crystal; space group; method; result; experiment
Ba3AgUS6; R-3c, rhombohedral; r2SCAN+rVV10; "vib. entropy (50 K) 82 J/(mol K); vib. entropy (100 K) 186 J/(mol K); vib. entropy (200 K) 339 J/(mol K); vib. entropy (298 K) 440 J/(mol K); vib. entropy (600 K) 626 J/(mol K); vib. entropy (1000 K) 764 J/(mol K)"; -
orthorhombic antiperovskite Ca3GeO; Pnma, orthorhombic; r²SCAN; "vib. entropy (50 K) 13.0 J/(mol K); vib. entropy (100 K) 46.5 J/(mol K); vib. entropy (200 K) 106.5 J/(mol K); vib. entropy (298 K) 149.5 J/(mol K); vib. entropy (600 K) 232.5 J/(mol K); vib. entropy (1000 K) 295.0 J/(mol K)"; -
Li2CdSiO4; Pnma, orthorhombic; r²SCAN; "vib. entropy (50 K) 9.6 J/(mol K); vib. entropy (100 K) 32.0 J/(mol K); vib. entropy (200 K) 83.2 J/(mol K); vib. entropy (298 K) 132.0 J/(mol K); vib. entropy (600 K) 244.0 J/(mol K); vib. entropy (1000 K) 339.2 J/(mol K)"; -
CdBeSe2; Pmc2_1, orthorhombic; r²SCAN; "vib. entropy (50 K) 18.0 J/(mol K); vib. entropy (100 K) 48.0 J/(mol K); vib. entropy (200 K) 96.0 J/(mol K); vib. entropy (298 K) 129.6 J/(mol K); vib. entropy (600 K) 195.2 J/(mol K); vib. entropy (1000 K) 245.2 J/(mol K)"; -
ordered Mg0.75Zn0.25O; P4/mmm, tetragonal; r²SCAN; "vib. entropy (50 K) 0.6 J/(mol K); vib. entropy (100 K) 4.4 J/(mol K); vib. entropy (200 K) 18.0 J/(mol K); vib. entropy (298 K) 31.6 J/(mol K); vib. entropy (600 K) 61.8 J/(mol K); vib. entropy (1000 K) 86.0 J/(mol K)"; -
SrYAgTe3; P2_1/m, monoclinic; r2SCAN+rVV10; "vib. entropy (50 K) 48.6 J/(mol K); vib. entropy (100 K) 120.6 J/(mol K); vib. entropy (200 K) 214.2 J/(mol K); vib. entropy (298 K) 271.8 J/(mol K); vib. entropy (600 K) 375.6 J/(mol K); vib. entropy (1000 K) 451.8 J/(mol K)"; -
SrCo2F6; P-31m, trigonal; r2SCAN+U; "vib. entropy (50 K) 21.6 J/(mol K); vib. entropy (100 K) 70.2 J/(mol K); vib. entropy (200 K) 165.6 J/(mol K); vib. entropy (298 K) 239.4 J/(mol K); vib. entropy (600 K) 384.3 J/(mol K); vib. entropy (1000 K) 496.8 J/(mol K)"; -
double perovskite La2NiTiO6; -; r2SCAN+U; "vib. entropy (50 K) 15 J/(mol K); vib. entropy (100 K) 54 J/(mol K); vib. entropy (200 K) 141 J/(mol K); vib. entropy (298 K) 214 J/(mol K); vib. entropy (600 K) 369 J/(mol K); vib. entropy (1000 K) 492 J/(mol K)"; -
InGaTeO6; P-31c, trigonal; r²SCAN; "vib. entropy (50 K) 7.2 J/(mol K); vib. entropy (100 K) 33.3 J/(mol K); vib. entropy (200 K) 96.3 J/(mol K); vib. entropy (298 K) 153.9 J/(mol K); vib. entropy (600 K) 284.4 J/(mol K); vib. entropy (1000 K) 392.4 J/(mol K)"; -
PtN2; Pa-3; r²SCAN; "vib. entropy (50 K) 1.2 J/(mol K); vib. entropy (100 K) 7.2 J/(mol K); vib. entropy (200 K) 21.9 J/(mol K); vib. entropy (298 K) 36.6 J/(mol K); vib. entropy (600 K) 75.0 J/(mol K); vib. entropy (1000 K) 109.5 J/(mol K)"; -
AlB2-type MnB2; P6/mmm; r²SCAN; "vib. entropy (50 K) 0.9 J/(mol K); vib. entropy (100 K) 6.6 J/(mol K); vib. entropy (200 K) 22.8 J/(mol K); vib. entropy (298 K) 39.3 J/(mol K); vib. entropy (600 K) 79.5 J/(mol K); vib. entropy (1000 K) 114.6 J/(mol K)"; standard entropy 34.5 J/(mol K) (298 K)
bcc Fe; -; r²SCAN; "vib. entropy (50 K) 1.2 J/(mol K); vib. entropy (100 K) 6.5 J/(mol K); vib. entropy (200 K) 18.1 J/(mol K); vib. entropy (298 K) 26.8 J/(mol K); vib. entropy (600 K) 43.4 J/(mol K); vib. entropy (1000 K) 55.9 J/(mol K)"; standard entropy 6.52 cal/(mol K) (α, 298 K)
CoBO3; R-3c, rhombohedral; r2SCAN+U; "vib. entropy (50 K) 0.5 J/(mol K); vib. entropy (100 K) 5.0 J/(mol K); vib. entropy (200 K) 25.5 J/(mol K); vib. entropy (298 K) 49.0 J/(mol K); vib. entropy (600 K) 110.0 J/(mol K); vib. entropy (1000 K) 166.0 J/(mol K)"; -
Ca4AsPO; I4mm, tetragonal; r²SCAN; "vib. entropy (50 K) 17.5 J/(mol K); vib. entropy (100 K) 66.5 J/(mol K); vib. entropy (200 K) 151.9 J/(mol K); vib. entropy (298 K) 212.1 J/(mol K); vib. entropy (600 K) 328.3 J/(mol K); vib. entropy (1000 K) 415.8 J/(mol K)"; -
ordered Mg0.125Zn0.875O; Cm, monoclinic; r²SCAN; "vib. entropy (50 K) 3.0 J/(mol K); vib. entropy (100 K) 11.4 J/(mol K); vib. entropy (200 K) 28.0 J/(mol K); vib. entropy (298 K) 42.2 J/(mol K); vib. entropy (600 K) 72.8 J/(mol K); vib. entropy (1000 K) 97.2 J/(mol K)"; -
CrIrF6; R-3; r2SCAN+U; "vib. entropy (50 K) 9.6 J/(mol K); vib. entropy (100 K) 39.2 J/(mol K); vib. entropy (200 K) 106.4 J/(mol K); vib. entropy (298 K) 164.0 J/(mol K); vib. entropy (600 K) 286.4 J/(mol K); vib. entropy (1000 K) 384.8 J/(mol K)"; -
Sc3AlO6; Cmc2_1, orthorhombic; r²SCAN; "vib. entropy (50 K) 4 J/(mol K); vib. entropy (100 K) 25 J/(mol K); vib. entropy (200 K) 90 J/(mol K); vib. entropy (298 K) 153 J/(mol K); vib. entropy (600 K) 299 J/(mol K); vib. entropy (1000 K) 419 J/(mol K)"; -
NiRh2F12; P-1; r2SCAN+U+rVV10; "vib. entropy (50 K) 30 J/(mol K); vib. entropy (100 K) 99 J/(mol K); vib. entropy (200 K) 234 J/(mol K); vib. entropy (298 K) 344 J/(mol K); vib. entropy (600 K) 574 J/(mol K); vib. entropy (1000 K) 758 J/(mol K)"; -
Ca3C3Se; P1; r²SCAN; "vib. entropy (50 K) 12.6 J/(mol K); vib. entropy (100 K) 49.0 J/(mol K); vib. entropy (200 K) 118.3 J/(mol K); vib. entropy (298 K) 170.1 J/(mol K); vib. entropy (600 K) 274.4 J/(mol K); vib. entropy (1000 K) 357.7 J/(mol K)"; -
Nb7Ru6B8; P6/m, hexagonal; r²SCAN; "vib. entropy (50 K) 13 J/(mol K); vib. entropy (100 K) 86 J/(mol K); vib. entropy (200 K) 265 J/(mol K); vib. entropy (298 K) 414 J/(mol K); vib. entropy (600 K) 735 J/(mol K); vib. entropy (1000 K) 991 J/(mol K)"; -
CdI2-type SiS2; -; r2SCAN+rVV10; "vib. entropy (100 K) 11.4 J/(mol K); vib. entropy (200 K) 37.2 J/(mol K); vib. entropy (298 K) 59.7 J/(mol K); vib. entropy (600 K) 106.8 J/(mol K); vib. entropy (1000 K) 144.0 J/(mol K)"; SiS2 (Ibam): standard entropy 80 J/(mol K)
BaSm2PtO5; P4/mbm, tetragonal; r²SCAN; "vib. entropy (50 K) 22.5 J/(mol K); vib. entropy (100 K) 75.6 J/(mol K); vib. entropy (200 K) 169.2 J/(mol K); vib. entropy (298 K) 239.4 J/(mol K); vib. entropy (600 K) 381.6 J/(mol K); vib. entropy (1000 K) 492.3 J/(mol K)"; -
AlPSe4; P-42c, tetragonal; r2SCAN+rVV10; "vib. entropy (50 K) 38.4 J/(mol K); vib. entropy (100 K) 85.8 J/(mol K); vib. entropy (200 K) 157.8 J/(mol K); vib. entropy (298 K) 208.2 J/(mol K); vib. entropy (600 K) 306.6 J/(mol K); vib. entropy (1000 K) 381.6 J/(mol K)"; -
antifluorite Li2Se; -; r²SCAN; "vib. entropy (50 K) 5.4 J/(mol K); vib. entropy (100 K) 19.8 J/(mol K); vib. entropy (200 K) 50.4 J/(mol K); vib. entropy (298 K) 74.7 J/(mol K); vib. entropy (600 K) 123.3 J/(mol K); vib. entropy (1000 K) 160.5 J/(mol K)"; standard entropy 71.2 J/(mol K) (298 K)
Mn3Pt; P-4m2; r²SCAN; "vib. entropy (50 K) 11.2 J/(mol K); vib. entropy (100 K) 42.4 J/(mol K); vib. entropy (200 K) 96.0 J/(mol K); vib. entropy (298 K) 132.4 J/(mol K); vib. entropy (600 K) 200.0 J/(mol K); vib. entropy (1000 K) 250.4 J/(mol K)"; -
Fe3(BO3)2; Pnnm; r2SCAN+U; "vib. entropy (50 K) 8 J/(mol K); vib. entropy (100 K) 40 J/(mol K); vib. entropy (200 K) 116 J/(mol K); vib. entropy (298 K) 182 J/(mol K); vib. entropy (600 K) 330 J/(mol K); vib. entropy (1000 K) 458 J/(mol K)"; -
RbTaWO6; Ima2, orthorhombic; r²SCAN; "vib. entropy (50 K) 32.4 J/(mol K); vib. entropy (100 K) 77.4 J/(mol K); vib. entropy (200 K) 154.8 J/(mol K); vib. entropy (298 K) 217.8 J/(mol K); vib. entropy (600 K) 351.9 J/(mol K); vib. entropy (1000 K) 460.8 J/(mol K)"; -
ZrNi2Si2; I4/mmm, tetragonal; r²SCAN; "vib. entropy (50 K) 6.0 J/(mol K); vib. entropy (100 K) 30.5 J/(mol K); vib. entropy (200 K) 82.0 J/(mol K); vib. entropy (298 K) 122.5 J/(mol K); vib. entropy (600 K) 203.0 J/(mol K); vib. entropy (1000 K) 265.5 J/(mol K)"; -
Ta3W; P4/mmm, tetragonal; r²SCAN; "vib. entropy (50 K) 16.4 J/(mol K); vib. entropy (100 K) 55.2 J/(mol K); vib. entropy (200 K) 114.0 J/(mol K); vib. entropy (298 K) 151.6 J/(mol K); vib. entropy (600 K) 220.0 J/(mol K); vib. entropy (1000 K) 270.8 J/(mol K)"; -
ZnInGaTe2Se2; P1; r2SCAN+rVV10; "vib. entropy (50 K) 46.9 J/(mol K); vib. entropy (100 K) 115.5 J/(mol K); vib. entropy (200 K) 216.3 J/(mol K); vib. entropy (298 K) 281.4 J/(mol K); vib. entropy (600 K) 401.1 J/(mol K); vib. entropy (1000 K) 489.3 J/(mol K)"; -
Pr3Al4Si6; P-3m1, trigonal; r²SCAN; "vib. entropy (50 K) 26 J/(mol K); vib. entropy (100 K) 99 J/(mol K); vib. entropy (200 K) 242 J/(mol K); vib. entropy (298 K) 351 J/(mol K); vib. entropy (600 K) 563 J/(mol K); vib. entropy (1000 K) 725 J/(mol K)"; -
Sr2Ga2O5; Pbca, orthorhombic; r²SCAN; "vib. entropy (50 K) 15.3 J/(mol K); vib. entropy (100 K) 56.7 J/(mol K); vib. entropy (200 K) 137.7 J/(mol K); vib. entropy (298 K) 203.4 J/(mol K); vib. entropy (600 K) 342.0 J/(mol K); vib. entropy (1000 K) 451.8 J/(mol K)"; -